Calculated properties

We ran DFT-PBEsol on Hg2SiGePAs3 (P1, #1) and found that its volume of the conventional unit cell is 189.4 Å³ and its number of formula units Z is 1.

We ran PET-OMat-S (machine-learned potential) on CaAgIn5 (P4/mmm) and found that its volume of the conventional unit cell is 182.9 Å³ and its number of formula units Z is 1.